DFT results

Compound; Space group; Theory; Remark; κ_ph anisotropy ratio (max/min, 300 K, HSE06-BTE); HSE06-BTE phonon thermal conductivity at 300 K, minimised over all directions [W/(m K)]; Orientation-averaged phonon thermal conductivity at 300 K calculated with the HSE06 hybrid functional [W/(m K)]
Cu₂GaTe₃; Cc, no. 9; Boltzmann equation in the hybrid HSE06; "without scattering by electrons; metallic, and in good metals electrons carry most of the heat; the lattice part leaves out scattering by electrons, so may be too high"; 1.10; 8.50; 8.79